Simulation summary

* Al2GaP3 (Cmc21): GFN1-xTB (tight binding) unit cell volume (24 atoms) 522.0 Å³
* trigonal NbGaCoS4 (P-3m1, #164): r²SCAN+rVV10 conventional cell volume 258.4 Å³, number of formula units Z 2
* quartz (silica) (P3221, #154): WC unit cell volume (9 atoms) 117.0 Å³
* CaMgCuH5 (Ama2): r²SCAN cell volume (Z = 4) 325.4 Å³
* hexagonal Ir3Y5 (P63/mcm, #193): r²SCAN unit cell volume 373.9 Å³, number of atoms in the cell 16
* orthorhombic potassium pyrophosphate (Amm2, #38): r²SCAN cell volume V 453.2 Å³, number of atoms in the cell 26
* tetragonal Pb2Ru (P42/mnm, #136): SevenNet-l3i5 (machine-learned potential) unit-cell volume (6 atoms) 157.8 Å³, volume per atom 26.30 Å³
* Sr2HfTiO6 (P4/mmm): SevenNet-0+D3(BJ) (machine-learned potential) conventional cell volume 130.0 Å³, number of formula units Z 1